crystal & method & unit cell volume (Z = 4) [Å³] \\
\hline
β-tetrathiafulvalene (C$_{6}$H$_{4}$S$_{4}$) & HSE06+D3 & 836.9 \\